DFT results

tetragonal Zn2Au2Ag in P4/mbm by DFT-r2SCAN => lightness (L*) 88, a* (CIELAB colour) 0.00, CIELAB yellow-blue coordinate b* 1, CIELAB chroma 1
rhombohedral CoAgS2 in R-3m by HSE06+SOC => intrinsic σ/τ along the a axis at 600 K 6.1e-05 ×10¹⁸ per Ω m s, intrinsic σ/τ along the a axis at 900 K 0.0068 ×10¹⁸ per Ω m s, intrinsic electrical conductivity in the c direction divided by the relaxation time at 600 K 5.9e-05 ×10¹⁸ per Ω m s, intrinsic electrical conductivity in the c direction divided by the relaxation time at 900 K 0.0061 ×10¹⁸ per Ω m s
tetragonal Au2AgZr2 in P4/mbm by DFT-r2SCAN (remark: metallic, and in good metals electrons carry most of the heat) => ratio of bulk to shear moduli (K/G) 2.74, longitudinal elastic wave velocity (vl) 4.23 km/s, transverse sound velocity 2.10 km/s, mean sound speed 2.35 km/s, Debye temperature θD 258 K, minimal lattice thermal conductivity (k_min) 0.64 W/mK
I4/mmm NbGa3(001) on P63/mmc Ta2GaC(0001) by r²SCAN+rVV10 => work of separation W_sep 4.64 J/m², shortest distance across the interface 2.62 Å, work function of NbGa3 minus that of Ta2GaC -0.668 eV
monoclinic GaCuSc in C2/m by DFT-r2SCAN => Cu–Ga nearest-neighbor distance 2.41 Å, Sc–Cu nearest-neighbor distance 2.84 Å
orthorhombic Al3PtHf2 in Cmmm, same cell size and shape as Ti2PtAl3 by PET-OMat-S (machine-learned potential) => minimum optical phonon frequency ω_min at the Γ point (imaginary modes negative) 114.0 cm^-1
beta-divanadium nitride by DFT-r2SCAN => superconducting gap parameter Δ 0.17 meV, relative variation of the superconducting energy gap Δ 72 %, London magnetic penetration depth 67 nm, superconducting coherence length 250 nm, electronic specific heat coefficient γ including electron-phonon enhancement 5.4 mJ/(K² mol of formula units), N(EF) for both spins 0.53 per eV per atom
monoclinic CdZnCo4Zr2Hf2 in C2 by BEEF-vdW => ΔEf -0.2 eV/atom
orthorhombic Ti2Zn3O7 in Cmc21, T/K = 300 by DFT-r2SCAN => cubic force at classical thermal amplitudes (% of harmonic) 16, percent of heat-carrying phonon scattering due to four-phonon processes 11, coherences' conductivity κC as a percentage of total lattice thermal conductivity 33
Fm-3m Rh(100) on R-3m NaYS2(10-14), fit 3 by r²SCAN+rVV10 with HSE06 band edges (remark: this method failed a lab check: a barrier's change between two metals on one substrate) => n-type Schottky barrier height 0.601 eV, p-type Schottky barrier height 2.58 eV
AuAg2In in I-4m2 by DFT-r2SCAN => ΔEf -0.1 eV/atom
trigonal SrGeTeO6 in P312, v_Ge defect by r²SCAN with HSE06 band edges => ZPL energy for hole capture by the -1 charge state 2.77 eV, reorganization energy for hole capture by the q = -1 defect 1.66 eV, luminescence peak if a centre of charge -1 captures a hole radiatively 1.11 eV, full width at half maximum of the emission band at 300 K for hole capture at charge -1 0.72 eV